Zn8In8SbP7S8 in P1, gap: HSE06, wavelength: 589, thickness: 500
functional: r2SCAN with independent particles and HSE06's gap
difference in optical absorption threshold between polarizations: 0.51 eV
optical absorption coefficient α at 589 nm: 2.31 per μm
photovoltaic efficiency limit for an absorber thickness of 500 nm: 25.4 %
electronic contribution to the relative permittivity at the independent-particle level: 7.18